Q: What does GGA-PBEsol give for In5N2P3 (Cm) (remark: doubtful: it relaxed to a cell whose proportions differ from the given one's by over 8%)?
A: The unit-cell volume (Z = 2) is 423.7 Å³.

Task: estimate the SevenNet-0+D3(BJ) (machine-learned potential) result for tetragonal Cs₂YbCl₄ (I4/mmm).
Answer: conventional cell volume 489.4 Å³ and number of atoms in the cell 14

Q: What does LAK give for zinc-blende GaN (F-43m)?
A: The volume of the conventional unit cell (Z = 4) is 94.13 Å³.

Task: estimate the GGA-PBE result for half-Heusler HfPdSn (F-43m).
Answer: unit cell volume (Z = 4) 258.0 Å³

Q: What does r²SCAN give for monoclinic Na₂Ti₄O₉ (C2/m)?
A: The unit cell volume (Z = 4) is 737.4 Å³.

Task: estimate the GGA-PBE result for hexagonal YCdGe (P-62m).
Answer: volume of the unit cell 203.7 Å³, number of formula units Z 3 and volume per atom 22.63 Å³

Q: What does PET-OMat-S (machine-learned potential) give for V2Ru (P-3m1)?
A: The unit cell volume (Z = 1) is 40.43 Å³.

Q: What does GGA-PBEsol give for Heusler TiCo₂Sn?
A: The cell volume V (16 atoms) is 216.6 Å³.